Calculated properties

r²SCAN + spin-orbit coupling predicts that holes in Mg4ZnSe5 in R3m has a S at carrier concentration 1e+18 cm⁻³ and T = 300 K of 458 μV/K, a S at carrier concentration 1e+19 cm⁻³ and T = 300 K of 262 μV/K, a S at carrier concentration 1e+20 cm⁻³ and T = 300 K of 104 μV/K and a S at carrier concentration 1e+21 cm⁻³ and T = 300 K of 38 μV/K.
r²SCAN+rVV10 gives amorphous Sb55Ge8S37 (remark: a learned potential made the glass) a volumetric mass density of 4.84 g/cm³.
r²SCAN + spin-orbit coupling predicts that hole transport in TiNb2O7 (titanium niobium oxide) in Cm (remark: The holes are so heavy that they may hop rather than move in bands, which the calculation assumes) has a S at carrier concentration 1e+18 cm⁻³ and T = 300 K of 715 μV/K, a S at carrier concentration 1e+19 cm⁻³ and T = 300 K of 516 μV/K, a S at carrier concentration 1e+20 cm⁻³ and T = 300 K of 316 μV/K and a S at carrier concentration 1e+21 cm⁻³ and T = 300 K of 104 μV/K.
DFT (r2SCAN) gives the sodium bismuth scandium sulfide Na4BiSc3S8 in R-3m a hole eff. mass (ab plane) of 1.0 m_e and a hole eff. mass (c direction) of 8.8 m_e.
HSE12s gives FeB (iron monoboride) in Cmcm a computed E_gap of 0.00 eV. In the lab, FeB (Pnma) shows a band gap of 0 eV (a metal, no gap).
HSE06 + spin-orbit coupling gives hole transport in bismuth magnesium telluride Bi2MgTe4 in R-3m a S at carrier concentration 1e+18 cm⁻³ and T = 600 K of 75 μV/K, a S at carrier concentration 1e+19 cm⁻³ and T = 600 K of 325 μV/K, a S at carrier concentration 1e+20 cm⁻³ and T = 600 K of 174 μV/K and a S at carrier concentration 1e+21 cm⁻³ and T = 600 K of 110 μV/K.
G0W0@r²SCAN (with r²SCAN's spin-orbit coupling added) gives ZnBe4Se4S in P21 a minimum vertical band gap from one-shot GW with spin-orbit coupling of 4.95 eV and a lowest direct bandgap relative to the fundamental bandgap (one-shot GW with spin-orbit interaction) of 0.23 eV.
vdW-DF-cx predicts that L12 NbRh3 has a D(E) averaged from about 0.4 eV below to about 0.4 eV above EF of 0.644 states/eV per atom.